Simulation summary

According to GGA-PBEsol, O5 S1 Ta2 Zn1 in Amm2, No. 38 (close pair) has a pair interaction energy E_int (negative values indicate attraction) of -0.769 eV.